* BaCaZr2O6 (space group #146): DFT-r2SCAN total magnetic moment 0.00 μB per formula unit
* TbCu(SO4)(OH)3 (space group #62): r2SCAN+U (remark: 4f moments left out; the magnetic order is undecided) net moment 1.00 μB/formula unit
* CeOsZn11 (space group #12): DFT-PBE total magnetic moment 0.00 μB/formula unit
* Y2ZnMn2N4 (space group #156): r2SCAN+rVV10 magnetic moment 0.00 μB per formula unit
* Mg2Ir3Sn (space group R-3m): DFT-r2SCAN total magnetic moment per formula unit 0.8 μB
* Ba2HgWO6 (space group I-42m): DFT-HSE06 total spin moment 0.00 μB per formula unit
* Li3Ti4O9 (space group #38): DFT-r2SCAN net magnetic moment per f.u. 0.00 μ_B
* AlOF (space group Pnma): DFT-r2SCAN net magnetic moment 0.00 μB/formula unit
* FeIr2Rh (space group #25): LDA+SOC (remark: not the ground state) net magnetic moment 1.8 μB per formula unit
* Rb2P3 (space group #69): DFT-r2SCAN total spin moment per formula unit 0.00 μB
* rhombohedral LaAlO3 (space group R-3c): r2SCAN+rVV10 net moment 0.00 μB/formula unit
* Nb2BS (space group #194): r2SCAN+rVV10 net moment 0.00 μB/formula unit
* Zr3NbZn4 (space group #123): DFT-r2SCAN magnetic moment per formula unit 0.00 μB
* Zr5Bi3 (space group #193): r2SCAN+rVV10 (remark: the magnetic order is undecided) total spin moment 1.4 μB/formula unit
* K2Zn3AlF12 (space group #166): DFT-r2SCAN net moment per formula unit 0.94 μB
* Tb2O2Se (terbium oxyselenide) (space group #139): PBE0 (remark: another spin order may be lower) M_tot 12.0 μB per formula unit